Calculated properties

- tetragonal Cu2La2O2SSe (P4mm): DFT (r2SCAN) (remark: signs depend on the cell's orientation) linear electrooptic coefficient r51 (electronic only) 0.10 pm/V, linear electrooptic coefficient r33 (electronic only) 0.08 pm/V, linear electrooptic coefficient r13 (electronic only) 0.09 pm/V